Calculations on orthorhombic Cd3PSb (Pmm2, No. 25) with PET-MAD-S 1.6 (machine-learned potential) yield a cell volume V (5 atoms) of 134.6 Å³.

With r2SCAN+rVV10, we obtain for rhombohedral TaTlO3 (R3m, No. 160) a cell volume V (hexagonal axes, 15 atoms) of 198.9 Å³.

With r²SCAN, we obtain for HfTa2B7 (P2/m) a cell volume V of 192.2 Å³ and a number of formula units Z of 2.

Calculations on trigonal Ga3NP2 (P3m1, No. 156) with PET-OMAD-S (machine-learned potential) yield a cell volume V of 102.2 Å³ and a number of atoms in the cell of 6.

Calculations on tetragonal PaRbCsO4 (I4mm, No. 107) with r²SCAN yield a cell volume V (Z = 2) of 288.5 Å³.

Calculations on β-CuBr with PBE yield a cell volume V of 93.96 Å³ and a number of formula units Z of 2.

Calculations on monoclinic AlBa2H7 (C2/c, No. 15) with r2SCAN+rVV10 yield a cell volume V (80 atoms) of 1105 Å³ and a volume per atom of 13.81 Å³.

With Stillinger-Weber (force field), we obtain for Cd4S3Se (Cm) a cell volume V of 408.4 Å³ and a number of formula units Z of 2.